* monoclinic Sc3AsTe3 [P21/m, No. 11]: r2SCAN with spin–orbit coupling (remark: The undoped crystal's own electrons and holes change the coefficient by 10 μV/K or more up to 10²⁰ per cm³ at 300 K, up to 10²¹ at 600 K and up to 10²¹ at 900 K, and the second set's often at heavier doping and lower temperature too. Those values, of which some even have their sign reversed, hang on the overlap, and on giving electrons and holes the same relaxation time. r2SCAN can close a real gap) undoped carriers of each sign (300 K) 1.9e+20 per cm³, undoped carriers of each sign (600 K) 2.5e+20 per cm³, undoped carriers of each sign (900 K) 3.4e+20 per cm³
* triclinic Rb2Ag(BF4)F2 [P1, No. 1]: r2SCAN with spin–orbit coupling valence spin splitting 3 meV, conduction spin splitting 0.00 meV
* orthorhombic V5WRh2 [Amm2, No. 38]: DFT (r2SCAN) volume 13.6 Å³ per atom
* rhombohedral ZrTe2 [R-3m, No. 166], (0001) in-plane biaxial strain of -0.5%: r2SCAN+D3(BJ) lowest optical phonon at the zone centre (negative if imaginary) 101.9 cm⁻¹
* NbMnIr2 [P4/mmm]: DFT (r2SCAN) mean Bader charge (Nb) 1.49 e, mean Bader charge (Mn) 0.73 e, mean Bader charge (Ir) -1.11 e
* orthorhombic CoPt [Pmma, No. 51]: hybrid DFT (HSE06) (remark: not the ground state) density of states within about 0.4 eV of the Fermi level 0.338 states/eV per atom, shear modulus (Hill average) 55.19 GPa, Young's modulus (Hill average) 150.0 GPa, highest zone-centre vibration of the computed cell 224.4 cm⁻¹, largest spin moment on one atom 2.461 μB, Poisson's ratio (Hill average) 0.359 [experiment: CoPt (CuAuI type, P4/mmm): ordered moment = 1.6 μB (for Co, atomically ordered); CoPt (phase not stated): Young's modulus = 196.13 GPa (tempered after quenching, partly ordered)]
* monoclinic Li2AcPuSe4 [P2/m, No. 10]: r2SCAN+rVV10 hole mass (along b) 4.8 m_e, hole mass (along [101]) 10 m_e
* orthorhombic Ta6NbPt [Amm2, No. 38]: DFT (r2SCAN) colour CIELAB (L*) 83, colour CIELAB (a*) 0.00, colour CIELAB (b*) 5, colour CIELAB (C*) 5